DFT results

| formula | space group | theory | result |
|---|---|---|---|
| La2ZnO4 | Pnma | r²SCAN | unit cell volume (Z = 4) 482.4 Å³ |
| Ga₂AlP₂N | Cm, No. 8 | r²SCAN | cell volume V 202.0 Å³; number of atoms in the cell 12 |
| Ag₂ZnBr₂I₂ | P1, No. 1 | HSE06 | unit-cell volume 240.5 Å³; number of atoms in the cell 7 |
| Y4MgGa12 | Im-3m | r²SCAN | unit cell volume (Z = 2) 659.9 Å³; volume per atom 19.41 Å³ |